Calculated properties

F8MnTl2 [P-1, triclinic] / r²SCAN+U / energy above hull 85 meV/atom / states at Fermi level 0.06 per eV per atom / unenhanced Sommerfeld coefficient 1.5 mJ/(mol K²) / density 6.59 g/cm³ / formation energy with spin-orbit coupling -2.199 eV/atom
Cu3FeSe4 [Pmn21] / r²SCAN / energy above hull 31 meV/atom / cohesive energy 3.57 eV/atom / states at Fermi level 0.42 per eV per atom / unenhanced Sommerfeld coefficient 7.92 mJ/(mol K²) / density 5.66 g/cm³
IrMgRh14 [P4/mmm, tetragonal] / r²SCAN / energy above hull 17 meV/atom / cohesive energy 5.38 eV/atom / states at Fermi level 1.06 per eV per atom / unenhanced Sommerfeld coefficient 39.8 mJ/(mol K²) / density 12.43 g/cm³ / formation energy with spin-orbit coupling -0.075 eV/atom
Co6Ni5Pt [Immm] / r²SCAN / energy above hull 23 meV/atom / cohesive energy 4.81 eV/atom / states at Fermi level 0.66 per eV per atom / unenhanced Sommerfeld coefficient 18.7 mJ/(mol K²) / density 10.49 g/cm³ / formation energy with spin-orbit coupling -0.031 eV/atom
CoSiTm [Pnma, orthorhombic] / r²SCAN / energy above hull 9 meV/atom / states at Fermi level 0.63 per eV per atom / unenhanced Sommerfeld coefficient 4.47 mJ/(mol K²) / density 8.85 g/cm³ / net moment without 4f moments 0.00 μB per formula unit
Au2Hf6Mn [Pmc21, orthorhombic] / r²SCAN / energy above hull 106 meV/atom / cohesive energy 5.59 eV/atom / states at Fermi level 0.85 per eV per atom / unenhanced Sommerfeld coefficient 18.00 mJ/(mol K²) / density 14.18 g/cm³ / formation energy with spin-orbit coupling -0.264 eV/atom
Ni9PrSi2 [I41/amd, tetragonal] / r²SCAN / energy above hull 0.0 meV/atom / states at Fermi level 0.58 per eV per atom / unenhanced Sommerfeld coefficient 16.4 mJ/(mol K²) / density 8.22 g/cm³
Pd4Cu2Al [P1] / r²SCAN / energy above hull 85 meV/atom / cohesive energy 4.34 eV/atom / states at Fermi level 0.32 per eV per atom / unenhanced Sommerfeld coefficient 5.25 mJ/(mol K²) / density 9.97 g/cm³
CaMn4O12Y3 [Pm, monoclinic] / r²SCAN+U / energy above hull 2 meV/atom / states at Fermi level 0.07 per eV per atom / unenhanced Sommerfeld coefficient 3.4 mJ/(mol K²) / density 5.39 g/cm³
SrAgIn2Sn [I4mm] / r²SCAN / energy above hull 0.0 meV/atom / cohesive energy 2.98 eV/atom / states at Fermi level 0.18 per eV per atom / unenhanced Sommerfeld coefficient 2.10 mJ/(mol K²) / density 6.68 g/cm³ / formation energy with spin-orbit coupling -0.438 eV/atom
AsC2GeTi4 [P-6m2, hexagonal] / r²SCAN / energy above hull 32 meV/atom / cohesive energy 6.04 eV/atom / states at Fermi level 0.35 per eV per atom / unenhanced Sommerfeld coefficient 6.48 mJ/(mol K²) / density 5.66 g/cm³
Y5Zn2 [C2/c, monoclinic] / r²SCAN / energy above hull 57 meV/atom / cohesive energy 3.54 eV/atom / states at Fermi level 0.65 per eV per atom / unenhanced Sommerfeld coefficient 10.71 mJ/(mol K²) / density 4.88 g/cm³
KNi2P2 [C2/m, monoclinic] / r²SCAN / energy above hull 0.0 meV/atom / cohesive energy 3.98 eV/atom / states at Fermi level 0.28 per eV per atom / unenhanced Sommerfeld coefficient 3.25 mJ/(mol K²) / density 3.84 g/cm³
Bi2PtY5 [Pnma, orthorhombic] / r²SCAN+rVV10 / energy above hull 0.0 meV/atom / cohesive energy 5.10 eV/atom / states at Fermi level 0.48 per eV per atom / unenhanced Sommerfeld coefficient 9.12 mJ/(mol K²) / density 7.83 g/cm³ / formation energy with spin-orbit coupling -0.964 eV/atom
CVW [P3m1, trigonal] / r²SCAN / energy above hull 91 meV/atom / cohesive energy 7.08 eV/atom / states at Fermi level 0.45 per eV per atom / unenhanced Sommerfeld coefficient 3.18 mJ/(mol K²) / density 11.77 g/cm³ / formation energy with spin-orbit coupling -0.320 eV/atom
MnO6Rh2 [P42/mnm, tetragonal] / r²SCAN+U / energy above hull 24 meV/atom / states at Fermi level 0.18 per eV per atom / unenhanced Sommerfeld coefficient 3.87 mJ/(mol K²) / density 6.56 g/cm³
AgLa3Pt [C2/m, monoclinic] / r²SCAN / energy above hull 63 meV/atom / cohesive energy 4.67 eV/atom / states at Fermi level 0.79 per eV per atom / unenhanced Sommerfeld coefficient 9.30 mJ/(mol K²) / density 8.02 g/cm³ / formation energy with spin-orbit coupling -0.588 eV/atom
Ca4Cu5P6 [Cmcm, orthorhombic] / r²SCAN / energy above hull 50 meV/atom / cohesive energy 4.00 eV/atom / states at Fermi level 0.39 per eV per atom / unenhanced Sommerfeld coefficient 13.8 mJ/(mol K²) / density 4.15 g/cm³
Ge2In4Sr [Cmmm, orthorhombic] / r²SCAN / energy above hull 121 meV/atom / cohesive energy 2.91 eV/atom / states at Fermi level 0.45 per eV per atom / unenhanced Sommerfeld coefficient 7.49 mJ/(mol K²) / density 6.27 g/cm³
MgSc2Zn2 [P4/mbm, tetragonal] / r²SCAN / energy above hull 16 meV/atom / cohesive energy 2.85 eV/atom / states at Fermi level 0.59 per eV per atom / unenhanced Sommerfeld coefficient 7.00 mJ/(mol K²) / density 4.15 g/cm³
As2Ni2U [P4/nmm, tetragonal] / r²SCAN / energy above hull 24 meV/atom / cohesive energy 4.78 eV/atom / states at Fermi level 0.52 per eV per atom / unenhanced Sommerfeld coefficient 6.15 mJ/(mol K²) / density 10.38 g/cm³ / formation energy with spin-orbit coupling -0.666 eV/atom
CaLa4Zn [P4/mmm, tetragonal] / r²SCAN / energy above hull 29 meV/atom / cohesive energy 3.31 eV/atom / states at Fermi level 1.11 per eV per atom / unenhanced Sommerfeld coefficient 15.66 mJ/(mol K²) / density 5.17 g/cm³
CaPt2Ge2 [P4/nmm] / r²SCAN / energy above hull 15 meV/atom / cohesive energy 5.07 eV/atom / states at Fermi level 0.41 per eV per atom / unenhanced Sommerfeld coefficient 4.90 mJ/(mol K²) / density 10.18 g/cm³ / formation energy with spin-orbit coupling -0.813 eV/atom
Al5MnRu6 [Cmmm, orthorhombic] / r²SCAN / energy above hull 3 meV/atom / cohesive energy 5.55 eV/atom / states at Fermi level 0.67 per eV per atom / unenhanced Sommerfeld coefficient 18.8 mJ/(mol K²) / density 8.33 g/cm³
Os4P12U [Im-3, cubic] / r²SCAN / energy above hull 0.0 meV/atom / cohesive energy 5.27 eV/atom / states at Fermi level 0.04 per eV per atom / unenhanced Sommerfeld coefficient 1.5 mJ/(mol K²) / density 8.62 g/cm³ / formation energy with spin-orbit coupling -0.639 eV/atom
K6P5Zn [Pmmn, orthorhombic] / r²SCAN+rVV10 / energy above hull 7 meV/atom / cohesive energy 2.63 eV/atom / states at Fermi level 0.13 per eV per atom / unenhanced Sommerfeld coefficient 3.7 mJ/(mol K²) / density 2.19 g/cm³
La6Ni6P17 [I-43m, cubic] / r²SCAN / energy above hull 0.0 meV/atom / cohesive energy 4.80 eV/atom / states at Fermi level 0.21 per eV per atom / unenhanced Sommerfeld coefficient 14.8 mJ/(mol K²) / density 5.37 g/cm³ [lab value: Sommerfeld coefficient = 45 mJ/(mol K²) (polycrystal, adiabatic calorimetry)]
Au3MgZn4 [Immm, orthorhombic] / r²SCAN / energy above hull 33 meV/atom / cohesive energy 2.51 eV/atom / states at Fermi level 0.23 per eV per atom / unenhanced Sommerfeld coefficient 4.32 mJ/(mol K²) / density 11.57 g/cm³ / formation energy with spin-orbit coupling -0.283 eV/atom
Ru5Sc4Ti [P4/mmm, tetragonal] / r²SCAN / energy above hull 5 meV/atom / cohesive energy 5.85 eV/atom / states at Fermi level 0.63 per eV per atom / unenhanced Sommerfeld coefficient 14.8 mJ/(mol K²) / density 7.67 g/cm³
MnPt7Si2 [I4/mmm, tetragonal] / r²SCAN / energy above hull 0.0 meV/atom / cohesive energy 5.91 eV/atom / states at Fermi level 0.37 per eV per atom / unenhanced Sommerfeld coefficient 8.8 mJ/(mol K²) / density 16.03 g/cm³ / formation energy with spin-orbit coupling -0.646 eV/atom
Ag2Br6NaZn [C2/c, monoclinic] / r²SCAN+rVV10 / energy above hull 59 meV/atom / cohesive energy 2.59 eV/atom / states at Fermi level 0.38 per eV per atom / unenhanced Sommerfeld coefficient 8.9 mJ/(mol K²) / density 4.71 g/cm³
Ag5Mg2Sn [I4/mmm, tetragonal] / r²SCAN / energy above hull 45 meV/atom / cohesive energy 2.71 eV/atom / states at Fermi level 0.28 per eV per atom / unenhanced Sommerfeld coefficient 5.20 mJ/(mol K²) / density 7.95 g/cm³ / formation energy with spin-orbit coupling -0.082 eV/atom